LiB13C2 [Imma, No. 74], for T = 600 K | r2SCAN meta-GGA | intragrain lattice thermal conductivity along a for a grain size of 100 nm 9.3 W m-1 K-1 | b-axis κ_ph within one 100 nm crystallite 7.0 W m-1 K-1 | c-axis κ_ph within one 100 nm crystallite 8.6 W m-1 K-1
monoclinic SrBi2O4(100)/orthorhombic Ta3N5(001) interface | r2SCAN+rVV10 with HSE06 band edges | valence band offset E_v(film) − E_v(substrate) -2.10 eV | conduction band offset E_c(film) − E_c(substrate) -0.80 eV
α-Cu3V2O8 [P-1] | r2SCAN+U, with HSE06's ε∞ | total (electronic + ionic) dielectric constant 9.8
ZrRh2Zn [P4/mmm] | r2SCAN meta-GGA | mean Bader atomic volume of zirconium 12.4 Å³ | mean Bader atomic volume of rhodium 18.8 Å³ | mean Bader atomic volume of zinc 12.0 Å³
Zr6Ir2N [P21/c, No. 14], 193Ir Mössbauer parameters | r2SCAN meta-GGA | Ir IS vs. Ir metal 2.80 mm/s
hexagonal WS2(0001) with a monoclinic Ba3P14(011) overlayer | r2SCAN+rVV10 | work of separation per unit area 0.00795 J m-2 | closest atomic contact across the interface 3.28 Å | potential step due to the interface dipole -0.133 eV
RbSrTiF6 [Imma, No. 74] | r2SCAN+U | Weiss constant θ 6.1 K
Fe2VAl [P4/mmm, No. 123] | r2SCAN meta-GGA | electric field gradient V_zz at Fe -1.43 ×10²¹ V/m² | Fe quadrupolar asymmetry parameter η_Q 0.00 | electric field gradient V_zz at V 1.62 ×10²¹ V/m² | V quadrupolar asymmetry parameter η_Q 0.00 | absolute value of eQV_zz/h at the vanadium nucleus 2.04 MHz | highest NQR transition frequency for V 0.437 MHz
(011)-oriented NdMoBO6 surface [P21/c, No. 14] | r2SCAN meta-GGA | surface formation energy 0.70 J m-2
cubic antiperovskite Sr3SnO | OFR2 | E_f -1.61 eV/atom
B2 VRu [Pm-3m], at 8 GPa | PBEsol+DMFT | largest lasting magnetic moment of any d shell in the paramagnetic regime 0.412 Bohr magnetons | largest instantaneous d-shell magnetic moment 1.874 Bohr magnetons | mass enhancement m*/m 1.357
Ni(VO)2(PO4)2 [P21/c, No. 14], for T = 600 K | r2SCAN+U | lattice thermal conductivity (k_L) 3.1 W m-1 K-1 | lattice thermal conductivity without isotope scattering 3.1 W m-1 K-1 | polycrystalline lattice thermal conductivity (100 nm grain size) 2.6 W m-1 K-1 | lattice component of thermal diffusivity 0.98 mm²/s | ρc_v 3.19 MJ/(m³ K) | heat-capacity-weighted anharmonic linewidth (% of frequency) 3.3
CaCo3Si4O12 [P1, No. 1] | HSE06 hybrid DFT | highest Co on-site moment magnitude within atom-centered spheres 2.64 Bohr magnetons
CaAlSiH [P3m1] | r2SCAN meta-GGA | volume 17.4 Å³ per atom
BaMg2Ag2 [I4/mmm, No. 139] | r2SCAN meta-GGA | number of 5p electrons per barium atom in filled states 6.0 | occupied Ba 5p band center relative to the Fermi level -13.98 eV | number of 4d electrons per silver atom in filled states 9.9 | occupied Ag 4d band center relative to the Fermi level -5.12 eV
Sr2Pd4AlGe3 [P-4m2, No. 115] | r2SCAN meta-GGA | electric field gradient V_zz at Sr 1.27 ×10²¹ V/m² | Sr quadrupolar asymmetry parameter η_Q 0.79 | absolute value of eQV_zz/h at the strontium nucleus 9.39 MHz | highest NQR transition frequency for Sr 1.48 MHz | electric field gradient V_zz at Al -1.18 ×10²¹ V/m² | Al quadrupolar asymmetry parameter η_Q 0.00
L12 Pt3Pb [Pm-3m], holes | r2SCAN with spin–orbit coupling (remark: The undoped crystal's own electrons and holes change the coefficient by 10 μV/K or more up to 10²¹ per cm³ at 300 K, up to 10²¹ at 600 K and up to 10²¹ at 900 K, and the second set's often at heavier doping and lower temperature too. Those values hang on the overlap, and on giving electrons and holes the same relaxation time. HSE06 gives these bands no gap) | (S²σ/τ)_max at T = 300 K 6.8 ×10¹⁰ W/(m K² s) | (S²σ/τ)_max at T = 600 K 14 ×10¹⁰ W/(m K² s) | (S²σ/τ)_max at T = 900 K 12 ×10¹⁰ W/(m K² s)
Cu2CdGeS4 [I-42m] | r2SCAN with spin–orbit coupling (remark: The undoped crystal's own electrons and holes change the coefficient by 10 μV/K or more up to 10¹⁹ per cm³ at 900 K, and the second set's often at heavier doping and lower temperature too. Those values hang on the gap, and on giving electrons and holes the same relaxation time. r2SCAN usually makes a gap too narrow. HSE06 gives these bands a gap of 1.60 eV) | undoped Seebeck coefficient at 600 K -420 uV/K | undoped Seebeck coefficient at 900 K -268 uV/K
Ba4TeS3 [Cmmm, No. 65], for T = 600 K | r2SCAN+rVV10 | median mean free path (MFP) of heat-conducting phonons 26 nm | thermal-conductivity-weighted median phonon group velocity 1.8 km s⁻¹ | thermal-conductivity-weighted median phonon lifetime 12 ps
Nd2NCl3 [Pbcn, No. 60] | r2SCAN meta-GGA | bulk modulus divided by modulus of rigidity 2.31 | longitudinal acoustic velocity 4.34 km s⁻¹ | shear wave velocity 2.27 km s⁻¹ | average speed of sound 2.54 km s⁻¹ | θ_D 262 K | minimum phonon thermal conductivity 0.59 W m-1 K-1
BiSb2GaTe6 [Cm, No. 8], freestanding sheet, 3-layer stack | HSE06+D3 | cleaving energy 0.24 J m-2
CaCrO(PO4) [C2/c, No. 15], for T = 300 K | r2SCAN+U | intragrain lattice thermal conductivity along a for a grain size of 100 nm 2.9 W m-1 K-1 | b-axis κ_ph within one 100 nm crystallite 3.3 W m-1 K-1 | c-axis κ_ph within one 100 nm crystallite 3.1 W m-1 K-1
C13H15Cl2NO3Ru [P-1, No. 2] | r2SCAN+rVV10 shifted to the HSE06 gap | zero-frequency electronic refractive index 1.80 | high-frequency dielectric constant 3.25 | refractive index at 589 nm 1.85 | static electronic birefringence 0.150 | birefringence at a wavelength of 589 nm 0.170 | V_d 23
AgMgZn2Se4 [I-42m], at 300 K | r2SCAN+rVV10 (remark: metallic, and in good metals electrons carry most of the heat; the lattice part leaves out scattering by electrons, so may be too high) | lattice thermal conductivity (k_L) 2.1 W m-1 K-1 | lattice thermal conductivity without isotope scattering 2.1 W m-1 K-1 | polycrystalline lattice thermal conductivity (100 nm grain size) 1.5 W m-1 K-1 | lattice component of thermal diffusivity 1.3 mm²/s | ρc_v 1.63 MJ/(m³ K) | heat-capacity-weighted anharmonic linewidth (% of frequency) 2.7
cubic CuBr(110)/tetragonal CuGaSe2(110) interface | r2SCAN+rVV10 with HSE06 band edges | valence band offset E_v(film) − E_v(substrate) -0.260 eV | conduction band offset E_c(film) − E_c(substrate) 0.564 eV
amorphous Ge0.32Si0.16Sb0.07Te0.234Se0.216 | r2SCAN+D3 (remark: a learned potential made the glass) | calculated bandgap energy with band tails omitted 1.225 eV
TaIrSi [Pnma, No. 62], p-type conduction | r2SCAN with spin–orbit coupling (remark: The undoped crystal's own electrons and holes change the coefficient by 10 μV/K or more up to 10²¹ per cm³ at 300 K, up to 10²¹ at 600 K and up to 10²¹ at 900 K, and the second set's often at heavier doping and lower temperature too. Those values, of which some even have their sign reversed, hang on the overlap, and on giving electrons and holes the same relaxation time. HSE06 gives these bands no gap) | thermopower S with 1e+18 carriers/cm³ at 600 K -2 uV/K | thermopower S with 1e+19 carriers/cm³ at 600 K -2 uV/K | thermopower S with 1e+20 carriers/cm³ at 600 K -2 uV/K | thermopower S with 1e+21 carriers/cm³ at 600 K 1 uV/K
YNb2Ru3 [P4/mmm] | r2SCAN meta-GGA | B 174 GPa
Ti3Ru4Ga [Pmmm, No. 47] | r2SCAN meta-GGA | mean interband ε″ (800–2500 nm) 14
La3Ni3Ir [Cmcm, No. 63] | r2SCAN meta-GGA | number of 5d electrons per lanthanum atom in filled states 2.4 | occupied La 5d band center relative to the Fermi level -2.26 eV | number of 4f electrons per lanthanum atom in filled states 0.2 | occupied La 4f band center relative to the Fermi level -1.76 eV | number of 3d electrons per nickel atom in filled states 8.8 | occupied Ni 3d band center relative to the Fermi level -1.83 eV
CeGdSi2Br2 [P3m1, No. 156] | r2SCAN+rVV10 | site-resolved magnetic moment (Ce) -0.99 Bohr magnetons | site-resolved magnetic moment (Gd) 7.04 Bohr magnetons
Pd4AgTe [P21/m, No. 11] | a search for other structures (r2SCAN+rVV10, from learned potentials' guesses) | relative energy of the lowest competing CSP structure (this crystal = 0) -5 meV/atom